Calculated properties

| formula | symmetry | functional | remark | result |
|---|---|---|---|---|
| a-As45Se30Ge25 | - | r²SCAN+rVV10 | a learned potential made the glass | density 4.70 g/cm³ |
| Ba6MgZn | I4/mmm, tetragonal | r²SCAN | - | density 3.65 g/cm³ |
| PbGe2O6 | P-31m, trigonal | r²SCAN+rVV10 | - | density 7.73 g/cm³; energy above competing phases 5 meV/atom; cohesive energy 4.76 eV/atom |
| BaSrC3 | P-1, triclinic | r²SCAN | - | density 4.57 g/cm³; cohesive energy 5.46 eV/atom |
| LaTiAg6 | R3m | r²SCAN | - | density 8.58 g/cm³; energy above competing phases 138 meV/atom; cohesive energy 3.25 eV/atom; states at Fermi level 0.47 per eV per atom |
| CoCuAl3 | P3m1, trigonal | r²SCAN | - | density 4.87 g/cm³; energy above competing phases -11 meV/atom; cohesive energy 4.26 eV/atom; states at Fermi level 0.24 per eV per atom |
| NaZnSb | P63/mmc, hexagonal | r²SCAN | - | density 4.462 g/cm³; mean distance to the nearest neighbour 2.864 Å; lattice constant a 4.469 Å; lattice constant c 9.043 Å; mean distance from the Na site to its 12 nearest neighbours 3.430 Å |
| Co16Ir3 | P-3m1, trigonal | r²SCAN | - | density 11.43 g/cm³; cohesive energy 5.04 eV/atom; states at Fermi level 0.78 per eV per atom |
| Ta2WAu | P4/mmm | r²SCAN | - | density 17.88 g/cm³; energy above competing phases 106 meV/atom; cohesive energy 6.87 eV/atom; states at Fermi level 0.68 per eV per atom |
| a-GeO2-BaO (molar ratio 57:43) | - | r²SCAN+rVV10 | a learned potential made the glass | density 4.873 g/cm³; Young's modulus 49.827 GPa; mean coordination of the cations 5.591; mean bond length 2.364 Å; formation energy -2.365 eV/atom |
| a-Bi2O3-La2O3 (molar ratio 50:50) | - | r²SCAN+rVV10 | a learned potential made the glass | density 7.16 g/cm³ |
| Rh2OS2 | C2/c, monoclinic | r²SCAN+rVV10 | - | density 6.76 g/cm³; energy above competing phases 69 meV/atom; cohesive energy 4.82 eV/atom |
| CuInGeSe4 | I-4, tetragonal | r²SCAN+rVV10 | - | density 5.35 g/cm³; energy above competing phases -4 meV/atom; cohesive energy 3.54 eV/atom |
| Mo2Si2O7 | P21/c, monoclinic | r²SCAN+U | - | density 4.66 g/cm³; energy above competing phases 15 meV/atom |
| Nb10V14InSn7H2 | Cmmm, orthorhombic | r²SCAN | - | density 7.76 g/cm³; energy above competing phases 56 meV/atom; cohesive energy 4.84 eV/atom; states at Fermi level 0.54 per eV per atom |
| BaHfWO6 | P-1 | r²SCAN | - | density 6.84 g/cm³; energy above competing phases 42 meV/atom; cohesive energy 6.85 eV/atom |